DFT results

Crystal  Space group  Method  Young's modulus in HSE06 [GPa]  Shear modulus [GPa]  Bulk modulus in HSE06 [GPa]
Li4Fe3GaO8  R-3m  HSE06  197  78.3  135